First-principles data

| formula | symmetry | theory | result |
|---|---|---|---|
| trigonal Zn7MgSSe7 | P3m1, no. 156 | PBEsol | cell volume 358.4 Å³; number of formula units Z 1; volume per atom 22.40 Å³ |
| orthorhombic BeSiN2 | Pna21 | HSE06+D3 | cell volume (Z = 4) 129.4 Å³ |
| monoclinic IrY2Se5 | C2, no. 5 | r²SCAN+rVV10 | cell volume 710.4 Å³; number of atoms in the cell 32 |
| hexagonal ZnFrI3 | P6_3/mmc, no. 194 | HSE06 | cell volume (Z = 2) 422.4 Å³; volume per atom 42.24 Å³ |